At the r2SCAN level, monoclinic Pb2KP5O15 in Pc shows an electron effective mass m* along a direction tilted 24° from the reciprocal axis a* of 0.88 m₀, a m_e* at 4° from [10−1] of 1.1 m₀ and an electron effective mass along the b axis of 3.3 m₀.

According to r2SCAN+rVV10 with HSE06 band edges, substitutional Mg on the Ga site in hexagonal GaZnLa3Se7 in P63 (remark: further charges may be stable) has a ZPL energy for electron capture by the 0 charge state of 2.26 eV.

At the r2SCAN+rVV10 level, the (0001) surface of hexagonal Ba5As3 in P63/mcm (top layer half a plane of Ba, then Ba3As3, from the bulk band edges) shows a surface electron affinity of 1.95 eV.

According to r2SCAN, orthorhombic Al4AuPtY2 in Amm2 has a number of 4d electrons per yttrium atom in filled states of 2.2, a centroid of the occupied Y 4d PDOS (E_F = 0) of -2.57 eV, a number of 5d electrons per platinum atom in filled states of 9.0, a centroid of the occupied Pt 5d PDOS (E_F = 0) of -4.17 eV, a number of 5d electrons per gold atom in filled states of 9.5 and a centroid of the occupied Au 5d PDOS (E_F = 0) of -6.03 eV.

According to r2SCAN, orthorhombic Pt3SrGe in Cmcm has a number of 5d electrons per platinum atom in filled states of 9.1, a centroid of the occupied Pt 5d PDOS (E_F = 0) of -3.30 eV, a number of 4s electrons per germanium atom in filled states of 1.5, a centroid of the occupied Ge 4s PDOS (E_F = 0) of -9.66 eV, a number of 4p electrons per germanium atom in filled states of 2.9 and a centroid of the occupied Ge 4p PDOS (E_F = 0) of -4.32 eV.

According to PBEsol, a neutral Fe-on-Pt antisite (next to 4 Fe, 4 Ni and 4 Pt) in tetragonal Ni3Pt3Fe2 in I4122 (pure-element reservoirs, 32-atom supercell) has a defect formation enthalpy ΔH_f of 0.23 eV.

At the HSE06+BSE level, hexagonal silicon(IV) oxide in P6322 shows a ground-state direct-exciton binding energy of 1.335 eV and a refractive index at 589 nm including excitonic effects of 1.506. As measured, SiO2 (cristobalite) has a refractive index of 1.487 (at 589 nm). As measured, SiO2 (α-quartz, P3121) has an exciton binding energy of 0.6 eV (single crystal, approximate, absorption edge minus first exciton peak).

At the r2SCAN+rVV10 level, tetragonal AlAgI4 in I-4 shows an effective mass of electrons of 0.37 m₀.

According to r2SCAN shifted to the HSE06 gap+SOC, monoclinic Bi2Ba4O in P21/m has a computed optical absorption onset relative to E_g of 0.18 eV, a direct absorption edge (α = 10 μm⁻¹) of 1.45 eV, an α_direct at λ = 589 nm of 32 per μm and a theoretical maximum power conversion efficiency of a 0.5 μm thick solar cell from direct absorption of 20.2 %.

At the r2SCAN+rVV10 level, orthorhombic Ra2GeS4 in Pnma shows a V/N of 28.2 A^3/atom.

At the PBEsol level, the (100) surface of orthorhombic Sc2S2Se in Immm (14.9 Å thin film) shows a γ_surf of 1.04 J/m².

At the PBEsol on HSE06 bands+SOC level, holes in hexagonal La2O3 in P-3m1 (remark: Along at least one direction, the mobility isn't converged; At their thermal speed the carriers would travel less than 0.5 nm between collisions, so transport in bands, which the calculation assumes, doesn't hold) shows an effective density of states N_eff at 300 K of 69 ×10¹⁹ per cm³, a S (model, 1e18 cm⁻³, 300 K) of 730 μV K⁻¹, a modelled peak thermoelectric power factor at 300 K of 9.6 μW/(cm K²), a high-frequency dielectric constant of 4.20, a static dielectric constant of 28.4 and a high-energy cut-off of the phonon spectrum of 70 meV.

At the r2SCAN+U level, monoclinic NiHgNa2F6 in P21/c shows a Na-site V_zz of -0.95 ×10²¹ V/m², an EFG asymmetry (Na) of 0.66, an abs(C_Q) for Na of 2.39 MHz, a highest Na NQR frequency of 1.28 MHz, a Ni-site V_zz of 0.59 ×10²¹ V/m² and an EFG asymmetry (Ni) of 0.38.

According to r2SCAN, Ca6CuAg5 in Cmmm has a plasma frequency ω_p of 5.99 eV, a root-mean-square Fermi velocity of 6.61 ×10⁵ m/s, a product of resistivity and mean free path of 10.1 ×10⁻¹⁶ Ω m², a minimum unscreened plasma frequency of 5.97 eV, a largest intraband plasma frequency of 6.01 eV and a ρλ product along the best axis of 10.0 ×10⁻¹⁶ Ω m².

At the r2SCAN+rVV10 level, triclinic C7H14ClN10O6Pr in P-1 shows a number of 2p electrons per nitrogen atom in filled states of 3.4, a normalized first moment of the occupied N 2p projected density of states about the VBM of -4.76 eV, a number of 1s electrons per hydrogen atom in filled states of 0.5, a normalized first moment of the occupied H 1s projected density of states about the VBM of -6.18 eV, a number of 3p electrons per chlorine atom in filled states of 5.6 and a normalized first moment of the occupied Cl 3p projected density of states about the VBM of -1.49 eV.

According to r2SCAN, orthorhombic AgRhMg4La2 in Amm2 has an imaginary part of the dielectric constant due to interband transitions at 3 eV of 9.4 and an imaginary part of the dielectric constant due to interband transitions at 5 eV of 4.9.

At the PBEsol level, orthorhombic CuCsS in Cmcm (-1.2% [010] uniaxial strain) shows a frequency of the lowest Γ-point optical mode (negative values denote imaginary frequencies) of 31.04 1/cm, an orientationally averaged electronic relative permittivity ε_r,∞ of 4.401 and a directionally averaged long-wavelength refractive index of 2.098.

At the r2SCAN+rVV10 shifted to the HSE06 gap level, trigonal ThGaLiCl6 in P-31c shows a direct absorption edge (α = 1 μm⁻¹) of 4.84 eV, a computed optical absorption onset relative to E_g of 0.36 eV, a direct absorption edge (α = 10 μm⁻¹) of 5.07 eV, an α_direct at λ = 589 nm of 0.00 per μm and a theoretical maximum power conversion efficiency of a 0.5 μm thick solar cell from direct absorption of 0.0 %.

At the r2SCAN level, rhombohedral ScZn3Cs2F12 in R-3m shows a bare Drude plasma energy of 1.35 eV, an unscreened plasma energy (minimum over polarisation directions) of 0.09 eV, a position of the lowest plasmon resonance of 1.22 eV, an extent of the optically clear region above the plasmon energy of 6.85 eV, an absorptance averaged over the solar spectrum in the opaque limit of 86 % and a visible light transmittance of a 10 nm film of 95 %.

According to r2SCAN and HSE06, triclinic CuZn2As2O8 in P-1 has an ε_s of 8.1.

At the r2SCAN+rVV10 level, orthorhombic ordered ZrI2.5Cl0.5 in Amm2 shows an energy above the convex hull of 10 meV atom⁻¹, a cohesive energy E_c of 3.84 eV atom⁻¹, a crystal density of 4.76 g cm⁻³ and an energy of formation including the spin-orbit interaction of -1.256 eV atom⁻¹.

At the r2SCAN level, Ca2RhPt3Si4 in P-4m2 shows a Ca 3d projected DOS at the Fermi level (states/eV per Ca atom) of 0.30, a Rh 4d projected DOS at the Fermi level (states/eV per Rh atom) of 0.35, a Pt 5d projected DOS at the Fermi level (states/eV per Pt atom) of 0.18 and a Si 3p projected DOS at the Fermi level (states/eV per Si atom) of 0.31.

At the r2SCAN+U+rVV10 level, monoclinic Au2NiF8 in C2 shows a C44 of 7.3 GPa, a C55 of 5.8 GPa, a C66 of 30.1 GPa, a C15 of -1.7 GPa, a C25 of -5.5 GPa and a C35 of -0.2 GPa.

At the r2SCAN level, rhombohedral Au6Ag in R-3 shows a bare Drude plasma energy of 8.48 eV, an unscreened plasma energy (minimum over polarisation directions) of 8.19 eV, a −Re(ε)/Im(ε) at a wavelength of 633 nm of 3.3, an absorptance averaged over the solar spectrum in the opaque limit of 17 %, a visible light transmittance of a 10 nm film of 53 % and a spectral width of the hyperbolic regime of 0.00 eV.

At the r2SCAN+rVV10 level, monoclinic VI2Br in C2/m shows a barrier height for layer gliding of 1.46 meV Å⁻² and an interlayer sliding barrier (at the harder gap if there are two) of 1.46 meV Å⁻².

According to r2SCAN, monoclinic ordered Sn0.5Si0.25Ge0.25N in Cm has an effective mass of electrons of 0.29 m₀.

At the PBEsol level, monoclinic MgPbSSe in C2/m shows a V/N of 27.3 A^3/atom.

According to r2SCAN, cubic Pa3SrBa4O12 in Im-3m has a bare Drude plasma energy of 0.60 eV, a position of the lowest plasmon resonance of 0.27 eV, a threshold photon energy ħω_ib for interband absorption of 5.20 eV, an extent of the optically clear region above the plasmon energy of 4.93 eV, an absorptance averaged over the solar spectrum in the opaque limit of 88 % and a visible light transmittance of a 10 nm film of 94 %.

According to r2SCAN, cubic silicon diphosphate in Pa-3 has a mean Bader effective charge Q_B of Si of 3.42 e, a mean Bader effective charge Q_B of P of 3.96 e and a mean Bader effective charge Q_B of O of -1.62 e.

According to r2SCAN, Ni15CuZn4 in P4/mmm has a minimum Ni–Cu interatomic distance of 2.47 Å, a closest Ni–Ni contact distance of 2.47 Å and a minimum Ni–Zn interatomic distance of 2.49 Å.

According to r2SCAN, hexagonal Cm(OH)3 in P63/m has a computed energy band gap of 3.40 eV.

According to r2SCAN, trigonal Ti3CPN in P-3m1 has a (ρλ)_max (worst transport axis) of 33.8 ×10⁻¹⁶ Ω m².